Q: What does GW (G0W0@r²SCAN) give for hexagonal YO3H3?
A: The calculated band gap is 6.72 eV.

Q: What does r²SCAN+rVV10 give for KTl2AsI6 (R3)?
A: The formation energy relative to the convex hull is 72 meV atom⁻¹, the cohesive energy of the solid is 2.38 eV per atom, the crystal density is 5.10 g cm⁻³ and the heat of formation with spin-orbit effects included is -0.600 eV per atom.

Task: estimate the r2SCAN result for monoclinic WB2O6 (P2/c, No. 13).
Answer: V/N 11.8 A^3/atom

Q: What does vdW-DF-C09 give for tetragonal AgPt5 (P4/mmm, No. 123)?
A: The min. optical phonon freq. at Γ (imag. as negative) is 48.46 cm⁻¹.

Task: estimate the PBEsol result for a neutral P-on-As antisite defect (P_As) in monoclinic ordered AlP0.8As0.2 (Cm, No. 8) (simulation box of 50 atoms).
Answer: calculated width of the largest electronic gap close to EF 1.395 eV and calculated occupied-unoccupied gap 1.395 eV

Task: estimate the r²SCAN+rVV10 result for rhombohedral Pt3CoSe8 (R-3m, No. 166).
Answer: exfoliation energy normalised by in-plane area 27.7 meV/Å^2, E_exfoliation 107 meV atom⁻¹, exfoliation energy from a more stable stacking 36.0 meV/Å^2, density of states D(EF) of the free-standing layer 0.62 per eV per atom and single-layer work function Φ 5.80 eV

Q: What does r²SCAN+U give for Cr2P5O15 (P2/c)?
A: The m*_DOS (electrons) is 6.0 m_0, the conduction band effective density of states Nc at room temperature is 3.7e+20 per cm³, the spacing of the two lowest conduction bands in the spin channel of the CBM is 0.00 eV, the separation between the spin-up and spin-down conduction band minima is 2.51 eV, the mh is 18 m_0 and the density-of-states mass md* for holes is 8.4 m_0.

Task: estimate the r2SCAN result for cubic NiLaSb(110) surface (F-43m, No. 216) (NiLaSb-terminated, with NiLaSb beneath).
Answer: surface energy γ 0.98 J/m²